r2SCAN meta-GGA predicts that monoclinic Ho3NdS6 in P21/m has a shear modulus of 37.5 GPa, a Young's modulus of 97.1 GPa, a Poisson ratio of 0.29, a density of 5.90 g/cm³, a hydrostatic bulk modulus of 78.5 GPa and a universal anisotropy index of 0.25.
r2SCAN meta-GGA gives hexagonal IrSbY in P-62m a shear modulus of 58.7 GPa, a Young's modulus of 153 GPa, a Poisson ratio of 0.30, a density of 10.6 g/cm³, a hydrostatic bulk modulus of 130 GPa and a universal anisotropy index of 0.12.
r2SCAN+rVV10 gives cubic As2Sr4Te in Fd-3m a shear modulus of 6.1 GPa, a Young's modulus of 17.1 GPa, a Poisson ratio of 0.41, a density of 3.63 g/cm³, a hydrostatic bulk modulus of 30.6 GPa and a universal anisotropy index of 3.5.
r2SCAN meta-GGA gives rhombohedral O6SbScZn2 in R3 a shear modulus of 48 GPa and a Young's modulus of 132 GPa.